DFT results

Q: What does rVV10 give for orthorhombic Ti2Co3Al (Cmmm) (remark: doubtful: it includes the strain energy of another functional's geometry)?
A: The formation enthalpy is -0.51 eV per atom.

Task: estimate the r2SCAN+rVV10 result for the Ta-ended tungsten carbide-structured tantalum nitride (10−12)–sodium(110) interface.
Answer: interface separation energy 1.40 J/m^2, work of adhesion (capped at twice the metal surface energy) 0.53 J/m^2, Young contact angle θY 0 deg and interfacial distance 2.42 Å

Task: estimate the RPA@r2SCAN result for tetragonal GaBAs2 (P-4m2).
Answer: formation enthalpy -0.11 eV per atom

Task: estimate the r2SCAN result for orthorhombic Sc6Rh2Ag (Immm).
Answer: Im ε_inter at ħω = 0.5 eV 65, Im ε_inter at ħω = 0.75 eV 50, Im ε_inter at ħω = 1 eV 40, Im ε_inter at ħω = 1.25 eV 34, Im ε_inter at ħω = 1.5 eV 25 and Im ε_inter at ħω = 2 eV 17

Q: What does r2SCAN give for rhombohedral Ca3NiCu2Al6 (R-3m)?
A: The Im ε_inter at ħω = 0.5 eV is 46, the Im ε_inter at ħω = 0.75 eV is 34, the Im ε_inter at ħω = 1 eV is 35, the Im ε_inter at ħω = 1.25 eV is 35, the Im ε_inter at ħω = 1.5 eV is 29 and the Im ε_inter at ħω = 2 eV is 16.

Q: What does r2SCAN give for Ca2PbSiN4 (I-42m)?
A: The volume per atom is 15.1 A^3/atom.

Task: estimate the r2SCAN+U result for triclinic Fe5P6TeO24 (P1).
Answer: elastic tensor component C44 44.9 GPa, elastic tensor component C55 45.6 GPa, elastic tensor component C66 46.0 GPa, elastic tensor component C14 6.1 GPa, elastic tensor component C15 -7.4 GPa and elastic tensor component C16 -2.7 GPa

Task: estimate the r2SCAN result for La2RhIrGe4 (Amm2).
Answer: shear modulus G 43.6 GPa, modulus of elasticity 116 GPa, Poisson coefficient 0.32, ρ_calc 8.63 g/cc, bulk modulus under hydrostatic loading 109 GPa and universal anisotropy factor AU 0.27

Task: estimate the PBEsol result for BaMgAu (P4/nmm).
Answer: lowest optical-branch frequency at the BZ center (negative for an imaginary mode) 48.87 cm-1

Q: What does r2SCAN give for La4Rh3 on InGaAs2(001)?
A: The areal energy density of the interface is -1.49 J/m^2.

Task: estimate the r2SCAN+rVV10 result for orthorhombic InBiPo (Pnma).
Answer: average QTAIM charge of In 0.52 e, average QTAIM charge of Bi -0.02 e and average QTAIM charge of Po -0.50 e

Q: What does r2SCAN+rVV10 with HSE06 band edges give for K on Ba's site in BaMg2P2 (P-3m1) (in the growth that favours it most)?
A: The formation energy with the Fermi level at midgap is 0.10 eV.

Q: What does HSE06 give for kotoite-type Mg3(BO3)2?
A: The calculated min. direct gap is 7.62 eV and the calculated E_gap with SO coupling is 7.27 eV.

Task: estimate the r2SCAN+U result for monoclinic MnGeO3 (at a temperature of 300 K).
Answer: 100 × F_cubic/F_harmonic at classical thermal displacements 16, 100 × τ_4ph⁻¹/τ_total⁻¹ for heat-carrying modes 6 and coherences' conductivity κC as a percentage of total lattice thermal conductivity 9

Q: What does r2SCAN+rVV10 give for copper gallium diselenide (101) covered by SnF3(110)?
A: The work of separation per unit area is 0.424 J/m^2, the shortest interatomic distance across the interface is 1.94 Å and the interface dipole potential is 0.447 eV.

Task: estimate the r2SCAN+rVV10 with HSE06 band edges result for P6/mmm ZrB2(11-20) on P42/mbc PdSe(110) (remark: this method failed a lab check: a barrier's change between two metals on one substrate).
Answer: φBp 0.74 eV

Q: What does HSE06 + spin-orbit coupling give for electrons in Y3GaS6 (Cmc21)?
A: The thermopower at 600 K for a doping level of 1e+18 cm⁻³ is -672 μV K⁻¹, the thermopower at 600 K for a doping level of 1e+19 cm⁻³ is -474 μV K⁻¹, the thermopower at 600 K for a doping level of 1e+20 cm⁻³ is -280 μV K⁻¹ and the thermopower at 600 K for a doping level of 1e+21 cm⁻³ is -106 μV K⁻¹.

Q: What does r2SCAN+rVV10 give for tetragonal BaRuGe (P4/nmm)?
A: The Im ε_inter at ħω = 3 eV is 9.7 and the Im ε_inter at ħω = 5 eV is 7.4.

Q: What does HSE06 give for a Li atom occupying a Ga lattice site complexed with a B atom occupying a Ga lattice site (Li(Ga)–B(Ga)) in α-GaN (remark: the host may rearrange around B_Ga–Li_Ga(+1))?
A: The donor level (+/0) above Ev is 0.51 eV and the donor level (+/0) below Ec is 2.69 eV.

Task: estimate the mBJ result for tetragonal YNbO4 (I4_1/a) (-1% equibiaxial strain in (001)) (remark: doubtful).
Answer: hole conductivity effective mass (directional harmonic mean) 2.381 mₑ

Q: What does HSE06 give for AgBiO3 (Cmmm)?
A: The calculated energy band gap is 0.00 eV.
In experiments on AgBiO3 (R-3), the optical gap is 0.87 eV (diffuse reflectance).

Task: estimate the r2SCAN result for hexagonal BaLa2Si6 (P6/mmm).
Answer: maximum ρλ over the transport axes 24.9 ×10⁻¹⁶ Ω m²

Q: What does r2SCAN+U give for tetragonal NiCoGaO4 (P4_122) (at a temperature of 300 K)?
A: The lattice thermal conductivity (κl) along [100] is 48 W m-1 K-1, the lattice thermal conductivity along [010] is 48 W m-1 K-1 and the κL along c is 48 W m-1 K-1.

Task: estimate the LDA result for tetragonal Fe2Ru9Cu (P4/mmm) (-0.75% equibiaxial strain in (001)).
Answer: magnetic moment per atom 0.00 Bohr magnetons per atom

Q: What does r2SCAN give for La3Pd4Pt2Si6 (P4mm)?
A: The maximum ρλ over the transport axes is 43.9 ×10⁻¹⁶ Ω m².

Task: estimate the r2SCAN result for trigonal MgHfZn2 (P3m1).
Answer: ρ_calc 7.78 g/cc, energy above the lowest-energy combination of other phases 23 meV atom⁻¹, cohesive energy per atom 2.95 eV per atom and density of states at the Fermi energy 0.44 per eV per atom

Q: What does r2SCAN+rVV10 give for a Ru atom occupying a Fe lattice site (Ru(Fe)) in trigonal Sr3HfFe2O9 (P-3m1) (1 out of 6) (remark: doubtful: the cells may differ in a second way, such as a distortion that only some of them made, so their differences needn't come from the stated change)?
A: The largest local spin magnetic moment μ_spin is 3.730 Bohr magnetons.

Q: What does r2SCAN give for tetragonal Pt5HgP (P4/mmm)?
A: The optical absorption per unit volume of a small spherical particle in water between 400 and 700 nm is 15 μm²/μm³ and the optical absorption per unit volume of a small spherical particle in water between 700 and 1350 nm is 4.3 μm²/μm³.

Task: estimate the r2SCAN+rVV10 with HSE06 band edges result for CuAu(101) on Hf-ended SrHfO3(010) (orthorhombic perovskite structure).
Answer: φBn 2.93 eV

Task: estimate the r2SCAN result for KIr2F11 (I4/mcm).
Answer: E_coh with spin-orbit coupling 3.58 eV per atom

Task: estimate the r2SCAN+rVV10 result for InPF6 (R-3).
Answer: calculated energy band gap 5.01 eV

Task: estimate the r2SCAN result for SrGe2B2O8 (Pnma).
Answer: Fröhlich α (electrons) 2.32, electron polaron binding energy 162 meV, m*_pol (electron) 0.83 mₑ, Fröhlich α (holes) 12.4 and mean longitudinal optical phonon energy 68 meV